Simulation summary

Q: What does r2SCAN+rVV10 give for cubic MgAl2O4(110) deposited on cubic CdS(110)?
A: The work of separation is 1.02 J/m^2, the minimum atom–atom distance between film and substrate is 2.26 angstrom and the interface dipole Δ is -0.350 eV.

Task: estimate the r2SCAN result for In4BAs3Sb2 [Cm, no. 8] (+1% (001) biaxial strain).
Answer: largest Sb–ligand distance in the first coordination shell 2.478 angstrom and strain perpendicular to the (001) plane -0.749 %

Q: What does r2SCAN+U give for NaMg5Ni2O8 [Immm]?
A: The density ρ is 4.33 g/cc and the formation energy with respect to competing phases is 23 meV/atom.

Task: estimate the r2SCAN with HSE06 band edges result for the V_Sr defect in SrSi7P10 [P1, no. 1] (remark: further charges may be stable).
Answer: zero-phonon line (ZPL) for hole capture at q = -2 0.75 eV, Franck–Condon relaxation energy on hole trapping by the -2 charge state 0.19 eV, avg. phonon energy (h⁺ capture at q = -2) 40 meV, lower bound on the Huang–Rhys factor S for hole capture in charge state -2 4.6, classical barrier height Eb for nonradiative h⁺ capture at q = -2 0.42 eV and vertical emission energy for radiative hole capture by the -2 state 0.56 eV